Calculated properties

formula; symmetry; functional; result
Ni9Ge2Sb; P4/mmm; r2SCAN meta-GGA; "unscreened Drude plasma frequency ħω_p 2.55 eV; lowest principal unscreened plasma frequency 2.26 eV; ħω of the lowest plasmon 18.01 eV; plasmonic figure of merit −ε′/ε″ at 633 nm 0.57; solar absorptivity of the opaque material 36 %; daylight transmittance of a 10 nm film 22 %"
CCoGaSc2; P4/mmm, no. 123; r2SCAN meta-GGA; "unscreened Drude plasma frequency ħω_p 3.17 eV; ħω of the lowest plasmon 15.49 eV; solar absorptivity of the opaque material 47 %; daylight transmittance of a 10 nm film 25 %; average interband ε₂ between 800 and 2500 nm 24"
Pd2Pt2Cu; R-3m; r2SCAN meta-GGA; "unscreened Drude plasma frequency ħω_p 4.40 eV; lowest principal unscreened plasma frequency 4.09 eV; plasmonic figure of merit −ε′/ε″ at 633 nm 0.87; solar absorptivity of the opaque material 26 %; daylight transmittance of a 10 nm film 23 %; width of the hyperbolic frequency range 0.00 eV"
Ca3Cu8Ni; R-3m, no. 166; r2SCAN meta-GGA; "unscreened Drude plasma frequency ħω_p 4.79 eV; lowest principal unscreened plasma frequency 4.40 eV; ħω of the lowest plasmon 8.38 eV; plasmonic figure of merit −ε′/ε″ at 633 nm 0.82; solar absorptivity of the opaque material 30 %; daylight transmittance of a 10 nm film 37 %"
Mg2Sn2Sr; P21/m, no. 11; r2SCAN meta-GGA; "unscreened Drude plasma frequency ħω_p 2.69 eV; lowest principal unscreened plasma frequency 0.61 eV; ħω of the lowest plasmon 11.62 eV; solar absorptivity of the opaque material 48 %; daylight transmittance of a 10 nm film 19 %; width of the hyperbolic frequency range 0.16 eV"
V5Cr; Cmmm; r2SCAN meta-GGA; "unscreened Drude plasma frequency ħω_p 6.26 eV; lowest principal unscreened plasma frequency 5.87 eV; ħω of the lowest plasmon 10.53 eV; solar absorptivity of the opaque material 37 %; daylight transmittance of a 10 nm film 18 %; width of the hyperbolic frequency range 0.00 eV"
V3AuC2; P63/mmc; r2SCAN meta-GGA; "unscreened Drude plasma frequency ħω_p 3.70 eV; lowest principal unscreened plasma frequency 3.55 eV; ħω of the lowest plasmon 12.22 eV; plasmonic figure of merit −ε′/ε″ at 633 nm 0.28; solar absorptivity of the opaque material 39 %; daylight transmittance of a 10 nm film 25 %"
AlCa3Zn8; R3m, no. 160; r2SCAN meta-GGA; "unscreened Drude plasma frequency ħω_p 4.50 eV; ħω of the lowest plasmon 11.94 eV; plasmonic figure of merit −ε′/ε″ at 633 nm 0.92; solar absorptivity of the opaque material 22 %; daylight transmittance of a 10 nm film 18 %; width of the hyperbolic frequency range 0.00 eV"
Cu2AuZn2; P4/mbm; r2SCAN meta-GGA; "unscreened Drude plasma frequency ħω_p 6.75 eV; lowest principal unscreened plasma frequency 6.54 eV; ħω of the lowest plasmon 11.53 eV; plasmonic figure of merit −ε′/ε″ at 633 nm 0.18; solar absorptivity of the opaque material 29 %; daylight transmittance of a 10 nm film 18 %"
Nb6TaW; P4/mmm, no. 123; r2SCAN meta-GGA; "unscreened Drude plasma frequency ħω_p 8.13 eV; ħω of the lowest plasmon 11.36 eV; plasmonic figure of merit −ε′/ε″ at 633 nm 0.06; solar absorptivity of the opaque material 32 %; daylight transmittance of a 10 nm film 22 %; width of the hyperbolic frequency range 0.00 eV"
Heusler AgAuZn2; -; r2SCAN meta-GGA; "unscreened Drude plasma frequency ħω_p 9.30 eV; ħω of the lowest plasmon 11.38 eV; plasmonic figure of merit −ε′/ε″ at 633 nm 7.1; solar absorptivity of the opaque material 17 %; daylight transmittance of a 10 nm film 52 %; average interband ε₂ between 800 and 2500 nm 13"
ErGa2; P6/mmm, no. 191; r2SCAN meta-GGA; "unscreened Drude plasma frequency ħω_p 5.02 eV; lowest principal unscreened plasma frequency 4.39 eV; ħω of the lowest plasmon 14.37 eV; solar absorptivity of the opaque material 49 %; daylight transmittance of a 10 nm film 26 %; width of the hyperbolic frequency range 0.00 eV"
B2RuTa2; P4/mnc, no. 128; r2SCAN meta-GGA; "unscreened Drude plasma frequency ħω_p 3.20 eV; lowest principal unscreened plasma frequency 3.08 eV; solar absorptivity of the opaque material 44 %; daylight transmittance of a 10 nm film 22 %; width of the hyperbolic frequency range 0.00 eV; average interband ε₂ between 800 and 2500 nm 39"
SrMg4Ge2; P42/mnm; r2SCAN meta-GGA; "unscreened Drude plasma frequency ħω_p 2.96 eV; lowest principal unscreened plasma frequency 2.59 eV; ħω of the lowest plasmon 12.57 eV; solar absorptivity of the opaque material 45 %; daylight transmittance of a 10 nm film 17 %; width of the hyperbolic frequency range 0.00 eV"
Ga4PdPt; P4/mmm, no. 123; r2SCAN meta-GGA; "unscreened Drude plasma frequency ħω_p 8.35 eV; lowest principal unscreened plasma frequency 8.28 eV; ħω of the lowest plasmon 14.73 eV; plasmonic figure of merit −ε′/ε″ at 633 nm 2.1; solar absorptivity of the opaque material 22 %; daylight transmittance of a 10 nm film 47 %"
PtSe5Ta; Cmcm, no. 63; r2SCAN+rVV10; "unscreened Drude plasma frequency ħω_p 2.83 eV; lowest principal unscreened plasma frequency 0.53 eV; ħω of the lowest plasmon 9.37 eV; solar absorptivity of the opaque material 56 %; daylight transmittance of a 10 nm film 36 %; width of the hyperbolic frequency range 0.42 eV"